First-principles data

DyWO4Cl (C2/m) | r2SCAN | optical permittivity ε_opt 3.37 | ε_0 − ε_∞ 5.13 | refractive index n 1.84 | linear birefringence 0.097 | sub-gap reflectivity R 0.087 | α_e 12.8 Å³ per formula unit
Sb2TeS2 (R-3m) | r²SCAN and r²SCAN+rVV10 (remark: has imaginary modes) | optical permittivity ε_opt 20.6 | refractive index n 4.54 | linear birefringence 1.600 | sub-gap reflectivity R 0.409 | α_e 27.9 Å³ per formula unit | maximum polar LO phonon wavenumber 241 cm⁻¹
SrLaON (R3m) | HSE06 | optical permittivity ε_opt 5.04 | refractive index n 2.24 | linear birefringence 0.166 | sub-gap reflectivity R 0.147 | α_e 9.94 Å³ per formula unit
cesium calcium magnesium fluoride Cs4CaMg3F12 (R-3m) | HSE06 | optical permittivity ε_opt 2.18 | refractive index n 1.48 | linear birefringence 0.007 | sub-gap reflectivity R 0.037 | α_e 22.6 Å³ per formula unit
Zn2CuTeO6 (P2_1/c) | r²SCAN and HSE06 | optical permittivity ε_opt 4.18 | ε_0 − ε_∞ 10.8 | refractive index n 2.04 | linear birefringence 0.098 | sub-gap reflectivity R 0.118 | α_e 13.2 Å³ per formula unit
Ba3CaTi2O8 (P-3m1) | HSE06 | optical permittivity ε_opt 3.52 | refractive index n 1.88 | linear birefringence 0.099 | sub-gap reflectivity R 0.093 | α_e 25.4 Å³ per formula unit
Fe3Ca3SbSi2O14 (P321) | r²SCAN+U and HSE06 (remark: has imaginary modes) | optical permittivity ε_opt 3.38 | refractive index n 1.84 | linear birefringence 0.044 | sub-gap reflectivity R 0.087 | α_e 30.6 Å³ per formula unit | maximum polar LO phonon wavenumber 1018 cm⁻¹
lithium barium fluoride (Pm-3m) | HSE06 | optical permittivity ε_opt 2.44 | refractive index n 1.56 | linear birefringence 0.000 | sub-gap reflectivity R 0.048 | α_e 4.88 Å³ per formula unit; vs measured: refractive index = 1.64 (at 193 nm)